DFT results

Ir5Ta(010) in Cmmm, t_film = 5.8 Å / HSE06 / calculated band gap Eg: 0.00 eV
C4H10Cl2N6O4Zn in P21/c / HSE06 / calculated band gap Eg: 6.17 eV
Ga5Al3Ca2 in Amm2, +3% biaxial (010) strain at constant perpendicular cell length / HSE06 / calculated band gap Eg: 0.00 eV
SnCsI2Br perovskite in P4/mmm / HSE06 / calculated band gap Eg: 0.47 eV [measured: SnCsI2Br (phase not stated): optical gap = 1.37 eV (Tauc plot)]